First-principles data

Task: estimate the SCAN+rVV10 result for calcium chromium phosphide (Ca2CrP3) in P-1, triclinic (-1% equibiaxial strain in (001)).
Answer: calculated VBM–CBM gap 0.00 eV